Calculated properties

1. AlₓGa₁₋ₓAs (x = 0.9375)/AlₓGa₁₋ₓAs (x = 0.3125) heterojunction, strained to GaAs (001): HSE06+SOC electron barrier from Al₀.₉₃₇₅Ga₀.₀₆₂₅As into Al₀.₃₁₂₅Ga₀.₆₈₇₅As 0.115 eV, hole barrier from Al₀.₉₃₇₅Ga₀.₀₆₂₅As into Al₀.₃₁₂₅Ga₀.₆₈₇₅As -0.366 eV, calculated energy gap of Al₀.₉₃₇₅Ga₀.₀₆₂₅As 1.968 eV, calculated energy gap of Al₀.₃₁₂₅Ga₀.₆₈₇₅As 1.718 eV
2. rhombohedral Al₂(CN₂)₃ in R3̄c, Nᵢ center: r²SCAN with HSE06 band edges trap level Et − Ev (1+/0) 0.78 eV, trap depth Ec − Et (1+/0) 3.39 eV, trap level Et − Ev (0/1-) 2.39 eV, trap depth Ec − Et (0/1-) 1.78 eV, trap level Et − Ev (1-/3-) 3.36 eV, trap depth Ec − Et (1-/3-) 0.81 eV
3. tetragonal CaAgSeF in P4/nmm, hole carriers: r²SCAN+SOC thermopower S with 1e+18 carriers/cm³ at 900 K 752 uV/K, thermopower S with 1e+19 carriers/cm³ at 900 K 554 uV/K, thermopower S with 1e+20 carriers/cm³ at 900 K 357 uV/K, thermopower S with 1e+21 carriers/cm³ at 900 K 169 uV/K
4. monoclinic Ba₂PbUS₆ in C2/m: r²SCAN+rVV10 shifted to the HSE06 gap calculated onset energy in excess of the band gap Eg 0.61 eV, E_onset (direct absorption, α = 10/μm) 2.28 eV, α at 589 nm (direct transitions only) 0.29 per μm, ideal solar conversion efficiency of a 0.5 micron thick PV cell without phonon-assisted absorption 14.4 %
5. tetragonal SrCaSn₆ in P4/mmm: DFT-r2SCAN number of electrons in occupied 5s states per Sn atom 1.7, occupied Sn 5s band centre relative to EF -6.88 eV, number of electrons in occupied 5p states per Sn atom 2.7, occupied Sn 5p band centre relative to EF -2.69 eV
6. alpha-V₂O₅ in Pmmn, Cl(O) center, atomic position 4e: 0.25, 0.1, 0.49: DFT-HSE06 (remark: further charges may be stable) trap level Et − Ev (1+/0) 2.17 eV, trap depth Ec − Et (1+/0) 1.10 eV
7. monoclinic Na₂CeBiS₄ in P2/m: DFT-r2SCAN magnitude of the Ce spin magnetic moment with spin-orbit coupling 0.98 Bohr magnetons, total spin mag. moment incl. SO coupling 0.99 μB per formula unit
8. monoclinic C₃H₄F₃NO in P2₁/c: r²SCAN+SOC spin-orbit-induced spin splitting in the valence band 0.00 meV, linear spin-splitting coefficient for holes 0.00 eV Å, spin-splitting energy ΔE (CB) 0.00 meV, spin-splitting strength α in the conduction band 0.00 eV Å
9. RaSr3I8 in R-3m: r²SCAN+rVV10 principal EFG component Vzz at the Ra site 10.4 ×10²¹ V/m², electric field gradient asymmetry η at the radium nucleus 0.00, principal EFG component Vzz at the Sr site 2.24 ×10²¹ V/m², electric field gradient asymmetry η at the strontium nucleus 0.41, size of the Sr NMR quadrupolar coupling CQ 16.5 MHz, maximum strontium nuclear quadrupole resonance (NQR) frequency 2.71 MHz
10. tetragonal Sr₂RhPd₃In₄ in P4̄m2: DFT-r2SCAN DOS at the Fermi level 0.50 per eV per atom
11. F4̄3m ZnS(110)/R3c BiFeO₃(112̄0): r²SCAN+rVV10 with HSE06 band edges hole barrier from ZnS into BiFeO₃ 0.87 eV, electron barrier from BiFeO₃ into ZnS 0.89 eV
12. trigonal Sr₂Ag₃In₆ in P31m, Hᵢ× center, 33-atom cell, μi = μi(pure element): DFT-r2SCAN energy of formation 0.36 eV
13. Mg3As2 in R-3c: DFT-r2SCAN ratio of bulk to shear moduli (K/G) 1.77, longitudinal sound velocity 5.26 km/s, transverse elastic wave velocity vt 2.99 km/s, mean sound velocity vm 3.32 km/s, Debye temperature 350 K, amorphous limit of the lattice thermal conductivity 0.78 W m⁻¹ K⁻¹
14. tetragonal Ba₂Pd₄Sn₃As in P4̄m2: DFT-r2SCAN electronic density of states N(EF) with SO coupling 0.49 per eV per atom
15. monoclinic NaTlIn₂I₄ in P2/m: r²SCAN+rVV10 distance to the convex hull 51 meV/atom, cohesive energy Ec 2.58 eV/atom, mass per unit volume 5.08 g/cm³, formation enthalpy with spin-orbit coupling -0.727 eV/atom
16. monoclinic DyBr₃ in C2/m: DFT-HSE06 (remark: 4f levels left out) calculated energy gap 4.83 eV
17. monoclinic TiTaTe₄ in P2/m: r²SCAN+rVV10 ε1 at 633 nm 3.7, imaginary part of the relative permittivity at 633 nm 4.9
18. KPu(PO4)2 in C2/m: DFT-r2SCAN cell volume per atom 15.9 Å3/atom
19. trigonal Ca₂SiO₄ in P3̄m1: DFT-HSE06 calculated Eg^dir 5.59 eV
20. Cd2Sn3S3Se2 in R-3m: vdW-DF harmonic mean of the directional hole effective masses 0.362 mₑ
21. K2PaV2O7 in C2/m: r²SCAN+U shifted to the HSE06 gap index of refraction at 53° to the a-axis for a wavelength of 589 nm 0.72, principal index of refraction at λ = 589 nm with vibration direction 36° from c 2.10, refractive index at 589 nm for light polarized along b 2.20
22. rhombohedral La₆CrO₁₂ in R3̄: DFT-r2SCAN second-order elastic constant C15 -0.7 GPa
23. monoclinic RaSrCrAmO₆ in C2/c: DFT-HSE06 calculated energy gap 1.92 eV
24. monoclinic ScNb₃O₉ in P2₁/m: DFT-HSE06 magnetic moment 0.00 μB/atom